Computed values

Calculations on Rh6Zn5As (Immm) with r²SCAN yield a plasma frequency of 5.04 eV, a rms Fermi velocity of 6.67 ×10⁵ m/s, a resistivity times mean free path of 13.6 ×10⁻¹⁶ Ω m², a lowest plasma frequency of 4.69 eV, a highest plasma frequency of 5.29 eV and a resistivity times mean free path along best axis of 12.8 ×10⁻¹⁶ Ω m².

With r²SCAN, we obtain for Cu3Ga7 (Im-3m) a plasma frequency of 5.85 eV, a rms Fermi velocity of 8.45 ×10⁵ m/s and a resistivity times mean free path of 12.8 ×10⁻¹⁶ Ω m².

With r²SCAN, we obtain for tetragonal La5Au2Sb (I4/mcm, tetragonal) a plasma frequency of 2.19 eV, a rms Fermi velocity of 2.46 ×10⁵ m/s, a resistivity times mean free path of 27.4 ×10⁻¹⁶ Ω m², a lowest plasma frequency of 1.77 eV, a highest plasma frequency of 2.37 eV and a resistivity times mean free path along best axis of 24.0 ×10⁻¹⁶ Ω m².

With r²SCAN, we obtain for HfTi2Au6 (C2/m) a plasma frequency of 2.08 eV, a rms Fermi velocity of 2.14 ×10⁵ m/s, a resistivity times mean free path of 26.7 ×10⁻¹⁶ Ω m², a lowest plasma frequency of 1.93 eV, a highest plasma frequency of 2.19 eV and a resistivity times mean free path along best axis of 25.0 ×10⁻¹⁶ Ω m².

With r²SCAN, we obtain for orthorhombic La3Zn8In3 (Immm, orthorhombic) a plasma frequency of 3.46 eV, a rms Fermi velocity of 4.83 ×10⁵ m/s, a resistivity times mean free path of 21.1 ×10⁻¹⁶ Ω m², a lowest plasma frequency of 2.45 eV, a highest plasma frequency of 3.89 eV and a resistivity times mean free path along best axis of 15.4 ×10⁻¹⁶ Ω m².

Calculations on monoclinic PtCu5 (C2/m, monoclinic) with r²SCAN yield a plasma frequency of 6.54 eV, a rms Fermi velocity of 8.12 ×10⁵ m/s, a resistivity times mean free path of 9.71 ×10⁻¹⁶ Ω m², a lowest plasma frequency of 6.11 eV, a highest plasma frequency of 7.14 eV and a resistivity times mean free path along best axis of 8.37 ×10⁻¹⁶ Ω m².

Calculations on Ca3Hf2TaN6 (C2/m) with r²SCAN yield a plasma frequency of 3.58 eV, a rms Fermi velocity of 6.51 ×10⁵ m/s, a resistivity times mean free path of 25.7 ×10⁻¹⁶ Ω m², a lowest plasma frequency of 3.06 eV, a highest plasma frequency of 4.09 eV and a resistivity times mean free path along best axis of 20.8 ×10⁻¹⁶ Ω m².

Calculations on SrRh6As4 (P-6m2) with r²SCAN yield a plasma frequency of 3.07 eV, a rms Fermi velocity of 3.52 ×10⁵ m/s, a resistivity times mean free path of 19.1 ×10⁻¹⁶ Ω m², a lowest plasma frequency of 3.05 eV, a highest plasma frequency of 3.08 eV and a resistivity times mean free path along best axis of 19.0 ×10⁻¹⁶ Ω m².